r2SCAN gives A15 AuTa<sub>3</sub> (Pm-3n) a Wulff-averaged surface energy of 2.46 J/m², an equilibrium crystal shape (ECS) flatness of 1, an elongation of the Wulff shape of 1, a particle sphericity from the Wulff construction of 0.97 and an E<sub>form</sub> (5 nm NP) of 0.275 eV per atom.